Simulation summary

Task: estimate the MACE-MPA-0+D3(BJ) (machine-learned potential) result for SiS2 in P4_2/nmc.
Answer: cell volume V 122.1 Å³ and number of formula units Z 2

Q: What does rVV10 give for Sr2CuCl4I2 in I4/mmm?
A: The cell volume is 580.4 Å³ and the number of formula units Z is 2.

Q: What does r2SCAN+rVV10 give for Rb3Ce3CrSe8 in R-3m?
A: The unit cell volume (hexagonal axes, 45 atoms) is 1462 Å³ and the volume per atom is 32.48 Å³.

Q: What does r2SCAN meta-GGA give for Co28Ni in I-43m?
A: The unit cell volume is 629.9 Å³ and the number of formula units Z is 2.